Computed values

1. In6AsSb5 in Pmmm, #47: DFT-r2SCAN volume of the conventional unit cell 318.4 Å³, number of formula units Z 1
2. Ge4Si in C2/m, #12: DFT-PBEsol volume of the unit cell 443.5 Å³, number of formula units Z 4
3. TiHf2N2 in R-3m, #166: DFT-r2SCAN unit cell volume (hexagonal axes, 15 atoms) 194.7 Å³
4. gallium phosphide in P6_3/mmc, #194: DFT-PBE volume of the unit cell (4 atoms) 69.89 Å³